Simulation summary

Sr2HgI4 (space group R-3m, No. 166) by r²SCAN+rVV10 → energy of formation -1.6 eV per atom
film of cubic Li2Te (110) on ferroelectric orthorhombic HfO2 (110) by r²SCAN+rVV10 → work of separation 1.04 J/m², shortest distance across 1.82 Å, interface dipole 1.23 eV